crystal & symmetry & theory & result \\
\hline
Al$_{2}$GeTe & I$\bar{4}$2d, no. 122 & PET-OMat-S (machine-learned potential) & conventional cell volume (Z = 4) 439.7 Å³; volume per atom 27.48 Å³ \\
LuLi$_{2}$Ag$_{3}$ & P$\bar{3}$m1, no. 164 & r²SCAN & unit cell volume (6 atoms) 109.6 Å³; volume per atom 18.26 Å³ \\
TaSnS$_{4}$ & P$\bar{6}$m2, no. 187 & PBE+D3(BJ) & unit cell volume (6 atoms) 121.8 Å³; volume per atom 20.30 Å³ \\
CoMoF7 & P21 & r2SCAN+U+rVV10 & unit cell volume (Z = 4) 447.8 Å³ \\